DFT results

- C3 Mn7 (No. 62): r2SCAN meta-GGA reflectance at 450 nm 50 %, reflectance at 550 nm 51 %, reflectance at 633 nm 51 %, reflectance at 650 nm 51 %
- Bi5 Sr1 (No. 65): r²SCAN+rVV10 reflectance at 450 nm 72 %, reflectance at 550 nm 73 %, reflectance at 633 nm 71 %, reflectance at 650 nm 71 %